Computed values

Q: What does HSE06 give for KCuZnTiSe3S in Ama2?
A: The position of the strongest Raman peak above 50 cm⁻¹ (HSE06) is 270 cm⁻¹, the HSE06 differential Raman cross section per unit volume of the most intense peak above 50 cm⁻¹ is 654.0 10⁻⁹ per cm and steradian, the HSE06 Raman efficiency summed over all non-longitudinal modes above 50 cm⁻¹ is 2534.8 10⁻⁹ per cm and steradian, the HSE06 area fraction of the strongest peak in the Raman spectrum is 26 % and the HSE06 maximum zone-center phonon frequency without the non-analytical term correction is 407 cm⁻¹.